First-principles data

SrPaMo2O8 [I-4] by r2SCAN+U -> formation energy per atom -2.75 eV atom⁻¹
HfTiSiSe2 [P4/nmm] by r2SCAN -> formation energy per atom -1.15 eV atom⁻¹
SrYPtGa [Amm2] by r2SCAN -> formation energy per atom -0.81 eV atom⁻¹
Ti4N3 [I4/mmm] by r2SCAN -> formation energy per atom -1.76 eV atom⁻¹
AuNi [Pm-3m] by HSE06 -> formation energy per atom 0.22 eV atom⁻¹
BeSO4 [I-4] by r2SCAN+D3 -> formation energy per atom -1.99 eV atom⁻¹; vs observed: formation enthalpy -281 kcal/mol, or -2.03 eV/atom (298 K)
CsCN5O2 [Cc] by SevenNet-0 (machine-learned potential) -> formation energy per atom -0.22 eV atom⁻¹
Sc2Mg3Ag [Pmm2] by r2SCAN -> formation energy per atom -0.04 eV atom⁻¹
Ag4SeF2 [I4/mmm] by MS-B86bl (remark: doubtful: it includes the strain energy of another functional's geometry) -> formation energy per atom -0.40 eV atom⁻¹
IrCu2Ni [I4/mmm] by PBEsol -> formation energy per atom 0.17 eV atom⁻¹
AsS (arsenic monosulfide) [P63/mmc] by rev-vdW-DF2 -> formation energy per atom 0.16 eV atom⁻¹; vs observed: AsS (β, realgar): formation enthalpy -31 kJ/mol (298.15 K)
La2Zn2Si [C2/m] by r2SCAN -> formation energy per atom -0.54 eV atom⁻¹
PbSnGeBr6 [P42nm] by r2SCAN+rVV10 -> formation energy per atom -0.76 eV atom⁻¹
CaMg4Sn3 [P4/mmm] by r2SCAN -> formation energy per atom -0.35 eV atom⁻¹
SrCaGe4 [Immm] by r2SCAN -> formation energy per atom -0.46 eV atom⁻¹
ZrAu3 [Pmmn] by r2SCAN -> formation energy per atom -0.55 eV atom⁻¹